DFT results

MoAgNaBr6 in #163 by r2SCAN+U+rVV10 -> size of the Br NMR quadrupolar coupling CQ 209 MHz, max. NQR freq. (Br) 106 MHz
Cu2KH3P2O8F2 in #12 by r2SCAN+U -> size of the Cu NMR quadrupolar coupling CQ 111 MHz, max. NQR freq. (Cu) 55.9 MHz, zz component of the P electric-field-gradient tensor in its principal axis system 8.76 ×10²¹ V/m², P quadrupolar asymmetry parameter ηQ 0.22, zz component of the F electric-field-gradient tensor in its principal axis system 16.8 ×10²¹ V/m², F quadrupolar asymmetry parameter ηQ 0.03
CrCl2 (chromous chloride) in #58 by r2SCAN+U -> size of the Cl NMR quadrupolar coupling CQ 19.0 MHz, max. NQR freq. (Cl) 9.49 MHz
GaIn3Ag4Ba2 in #115 by r2SCAN -> size of the Ga NMR quadrupolar coupling CQ 13.3 MHz, max. NQR freq. (Ga) 6.64 MHz
CuRuO4 in P21/c by r2SCAN+U -> size of the Ru NMR quadrupolar coupling CQ 138 MHz, max. NQR freq. (Ru) 36.5 MHz
Ni4ZrSc2Ge2Si2 in #71 by r2SCAN -> size of the Zr NMR quadrupolar coupling CQ 4.69 MHz, max. NQR freq. (Zr) 1.39 MHz, zz component of the Ni electric-field-gradient tensor in its principal axis system -2.38 ×10²¹ V/m², Ni quadrupolar asymmetry parameter ηQ 0.50, size of the Ni NMR quadrupolar coupling CQ 9.32 MHz, max. NQR freq. (Ni) 4.84 MHz
Co2BaCsBr8 in #2 by r2SCAN+U+rVV10 -> size of the Ba NMR quadrupolar coupling CQ 21.4 MHz, max. NQR freq. (Ba) 11.0 MHz, zz component of the Co electric-field-gradient tensor in its principal axis system -3.21 ×10²¹ V/m², Co quadrupolar asymmetry parameter ηQ 0.46, size of the Co NMR quadrupolar coupling CQ 32.6 MHz, max. NQR freq. (Co) 6.84 MHz
ZnGdCsTeSe2 in #63 by r2SCAN+rVV10 -> size of the Gd NMR quadrupolar coupling CQ 303 MHz, max. NQR freq. (Gd) 156 MHz, zz component of the Zn electric-field-gradient tensor in its principal axis system -3.15 ×10²¹ V/m², Zn quadrupolar asymmetry parameter ηQ 0.73, size of the Zn NMR quadrupolar coupling CQ 9.29 MHz, max. NQR freq. (Zn) 2.57 MHz
LiK2RbH4 in #63 by r2SCAN -> size of the K NMR quadrupolar coupling CQ 1.36 MHz, max. NQR freq. (K) 0.781 MHz, zz component of the Li electric-field-gradient tensor in its principal axis system -0.129 ×10²¹ V/m², Li quadrupolar asymmetry parameter ηQ 0.03, size of the Li NMR quadrupolar coupling CQ 0.125 MHz, max. NQR freq. (Li) 0.062 MHz
AuLaOSe in #67 by r2SCAN -> size of the O NMR quadrupolar coupling CQ 0.191 MHz, max. NQR freq. (O) 0.054 MHz, zz component of the Se electric-field-gradient tensor in its principal axis system -24.0 ×10²¹ V/m², Se quadrupolar asymmetry parameter ηQ 0.61
Al2MnCa2Si4BO16 in #2 by r2SCAN+U -> size of the B NMR quadrupolar coupling CQ 0.591 MHz, max. NQR freq. (B) 0.324 MHz
Cu2TaGe in P4/mmm by r2SCAN -> size of the Ta NMR quadrupolar coupling CQ 884 MHz, max. NQR freq. (Ta) 189 MHz, zz component of the Ge electric-field-gradient tensor in its principal axis system 15.4 ×10²¹ V/m², Ge quadrupolar asymmetry parameter ηQ 0.00, size of the Ge NMR quadrupolar coupling CQ 73.2 MHz, max. NQR freq. (Ge) 12.2 MHz
Fe4YGe2 in #136 by r2SCAN -> size of the Ge NMR quadrupolar coupling CQ 5.57 MHz, max. NQR freq. (Ge) 0.915 MHz
Ga2NiMg8 in #12 by r2SCAN -> size of the Ga NMR quadrupolar coupling CQ 11.9 MHz, max. NQR freq. (Ga) 6.52 MHz
GdNaSiS4 in #4 by r2SCAN -> size of the Gd NMR quadrupolar coupling CQ 241 MHz, max. NQR freq. (Gd) 130 MHz, zz component of the Si electric-field-gradient tensor in its principal axis system -1.12 ×10²¹ V/m², Si quadrupolar asymmetry parameter ηQ 0.52
RbScGeSe3 in P21/m by r2SCAN+rVV10 -> size of the Sc NMR quadrupolar coupling CQ 1.54 MHz, max. NQR freq. (Sc) 0.318 MHz, zz component of the Ge electric-field-gradient tensor in its principal axis system -7.79 ×10²¹ V/m², Ge quadrupolar asymmetry parameter ηQ 0.35, size of the Ge NMR quadrupolar coupling CQ 36.9 MHz, max. NQR freq. (Ge) 6.09 MHz